First-principles data

r²SCAN+rVV10 predicts that triclinic C18H22N4O4 in P-1 has an electron occupation of the 2p subshell per nitrogen atom of 3.4 and an occupied N 2p band center relative to the valence band maximum of -4.03 eV.
r²SCAN+U predicts that rhombohedral AgO8S2V in R-3 has an electron occupation of the 2p subshell per oxygen atom of 4.9 and an occupied O 2p band center relative to the valence band maximum of -4.29 eV.